{"formula": "half-Heusler TaFeSb", "sg": "F-43m", "xc": "r²SCAN", "remark": "signs depend on the cell's orientation", "ionic Pockels coefficient r41 [pm/V]": -0.93}
{"formula": "wurtz-stannite CdLi2SiS4", "xc": "r²SCAN", "remark": "signs depend on the cell's orientation", "ionic Pockels coefficient r33 [pm/V]": 0.01, "ionic Pockels coefficient r51 [pm/V]": 0.27, "ionic Pockels coefficient r23 [pm/V]": 0.23, "ionic Pockels coefficient r13 [pm/V]": 0.14, "ionic Pockels coefficient r42 [pm/V]": -0.07}